Calculated properties

r²SCAN run on Ag2Ca2LaSn2 (space group R-3m, #166) finished: density of states at the Fermi level = 0.37 per eV per atom
r²SCAN run on Fe2OPt (space group C2, #5) finished: density of states at the Fermi level = 0.30 per eV per atom
r²SCAN run on NbNi4Pd (space group F-43m) finished: density of states at the Fermi level = 0.51 per eV per atom
r²SCAN run on MnRh2Y (space group Fm-3m, #225) finished: density of states at the Fermi level = 0.45 per eV per atom
r²SCAN run on FeGe2Zr (space group Pbam, #55) finished: density of states at the Fermi level = 0.46 per eV per atom
r²SCAN run on AgMg2Zr2 (space group I4/mmm, #139) finished: density of states at the Fermi level = 0.64 per eV per atom
r²SCAN run on MoNb2Sn (space group P42/mmc, #131) finished: density of states at the Fermi level = 0.46 per eV per atom
r²SCAN run on BiNi12Sn3 (space group P4/mmm, #123) finished: density of states at the Fermi level = 0.27 per eV per atom